Calculated properties

When monoclinic Zr₄Ta₂In₃N₃ (zirconium tantalum indium nitride) (C2/c) is calculated with DFT-r2SCAN, the DOS at the Fermi level (SOC included) is 0.38 per eV per atom.

We ran DFT-r2SCAN on Pt2Ag5Au4 (P2/m) and found that its DOS at the Fermi level (SOC included) is 0.33 per eV per atom.

We ran DFT-r2SCAN on BaAl2Sn2 (Pnma) and found that its DOS at the Fermi level (SOC included) is 0.14 per eV per atom.

When monoclinic Li₃Pu₂HfSe₆ (lithium plutonium hafnium selenide) (C2/m) is calculated with DFT-r2SCAN, the DOS at the Fermi level (SOC included) is 0.54 per eV per atom.

We ran DFT-r2SCAN on orthorhombic intermetallic WTcIr₂ (Cmcm) and found that its DOS at the Fermi level (SOC included) is 0.51 per eV per atom.

When orthorhombic KGaSb (potassium gallium antimonide) (Pmmn) is calculated with r2SCAN+rVV10, the DOS at the Fermi level (SOC included) is 0.19 per eV per atom.

We ran DFT-r2SCAN on tetragonal intermetallic TaV₂Al₄ (I4/mmm) and found that its DOS at the Fermi level (SOC included) is 0.57 per eV per atom and its cohesive energy per atom with spin-orbit coupling (SOC) is 4.76 eV/atom.

We ran r2SCAN+rVV10 on orthorhombic Sb₂Te (Cmcm) and found that its DOS at the Fermi level (SOC included) is 0.48 per eV per atom.

We ran DFT-r2SCAN on Mg5Au3 (I4/mcm) and found that its DOS at the Fermi level (SOC included) is 0.31 per eV per atom.

When hexagonal V₂TeSe₃ (P6̄m2) is calculated with r2SCAN+rVV10, the DOS at the Fermi level (SOC included) is 0.11 per eV per atom.

When tetragonal Au₇GaSn₂Sb₂ (gold gallium tin antimonide) (I4/mmm) is calculated with DFT-r2SCAN, the DOS at the Fermi level (SOC included) is 0.39 per eV per atom.

We ran DFT-r2SCAN on monoclinic Ba₂UBe₂P₄ (barium uranium beryllium phosphide) (C2/m) and found that its DOS at the Fermi level (SOC included) is 0.20 per eV per atom.